Simulation summary

DFT (r2SCAN) predicts that Fr5RbF6 (francium rubidium fluoride) in C2/m, No. 12 has a mh* at 2° from [10−1] of 1.5 m0, a mh* at 2° from [101] of 3.8 m0 and a hole effective mass along b of 3.9 m0.
r2SCAN+rVV10 predicts that a film of InSiTe3(0001) on HfS2(0001) has an ideal work of separation of 0.238 J m⁻², a shortest distance across the interface of 3.59 angstrom and an interface dipole barrier of -0.127 eV.
hybrid DFT (HSE06) gives O substituting for P paired with a P vacancy defect in cubic GaP (remark: the host may rearrange around O_P–v_P(+2); O_P–v_P can rearrange into a lower defect; shallow levels aren't counted) a highest thermodynamically stable charge state of 2 e.
DFT (r2SCAN) predicts that Ti7TaN8 (titanium tantalum nitride) in Fm-3m, No. 225 has a maximum phonon wavenumber of 628 cm⁻¹, an average phonon frequency of 378 cm⁻¹, a first-moment Debye temperature of 726 K, a maximum phonon gap of 215 cm⁻¹, a vibrational zero-point energy of 70.4 meV/atom and an isochoric specific heat capacity (298 K) of 0.474 J/g·K.
DFT (r2SCAN) gives PrRh6Ge4 (praseodymium rhodium germanide) in P-6m2, No. 187 an ε′(633 nm) of 1.4 and an ε2 at 633 nm of 22.
DFT (r2SCAN) gives a random alloy of Ca2Ge0.75Si0.25O4 in Pnma a V/N of 14.2 Å³/atom.
DFT (r2SCAN) gives Mg2ZnSb2 (magnesium zinc antimonide) in P3m1, No. 156 a volumetric mass density of 4.82 g/cm³, an E_hull (compound itself excluded from the hull) of 19 meV/atom and an E_coh per atom of 2.33 eV/atom.
rev-vdW-DF2 predicts that BN in Fmm2 (-2% biaxial strain in the (010) plane) (remark: doubtful: two programs disagree under rev-vdW-DF2) has an E_strained − E_unstrained of 25.71 meV/atom.
DFT (r2SCAN) gives SrZnCmRuO6 in Pc, No. 7 a density of states effective mass for electrons of 4.6 m0, a conduction-band effective DOS at room temperature of 2.4e+20 cm⁻³, a separation between the lowest conduction band and the next one of the same spin of 0.00 eV, a mh* of 9.4 m0, a valence-band density-of-states effective mass of 12 m0 and an effective density of states in the valence band at room temperature of 1.1e+21 cm⁻³.
r2SCAN-L predicts that beta-Ti3Au in Pm-3n has a DOS within ~0.4 eV of EF of 1.100 states/eV per atom.
PET-OMat-S (machine-learned potential) predicts that NbPt in P2/m has a V/N of 16.5 Å³/atom.
hybrid DFT (HSE06) gives NaMo2(PO4)3 in C2, No. 5 a maximum absolute local magnetic moment on Mo (atomic-sphere integration) of 1.09 μ_B.
DFT-LDA gives a (010) slab of Hf-Mo-Pd compound Hf3Mo2Pd in Cmmm, No. 65 (slab thickness = 6.9 Å) a work function of 4.34 eV.
HSE06 + SOC gives holes in CsClO3 in R3m, No. 160 a Seebeck coefficient S at T = 600 K and doping concentration 1e+18 cm⁻³ of 755 uV/K, a Seebeck coefficient S at T = 600 K and doping concentration 1e+19 cm⁻³ of 556 uV/K, a Seebeck coefficient S at T = 600 K and doping concentration 1e+20 cm⁻³ of 359 uV/K and a Seebeck coefficient S at T = 600 K and doping concentration 1e+21 cm⁻³ of 170 uV/K.
DFT (r2SCAN) predicts that a (021) slab of Cr-Fe-Al compound CrFe3Al2 in Cmmm, No. 65 (outermost layer a half-occupied layer of Fe, subsurface Cr and, on the other side, outermost layer a half-occupied layer of Fe, subsurface Al and Fe) has a γ_avg of 2.37 J m⁻² and an average isotropic surface stress (positive = tensile) of 1.0 N/m.
r2SCAN+rVV10, against HSE06's band edges gives interstitial P in α-As4S4 a depth of the donor charge transition level from the CBM of 2.20 eV, an acceptor level position above Ev of 1.02 eV and a depth of the deepest CTL from the closest band edge of 1.02 eV.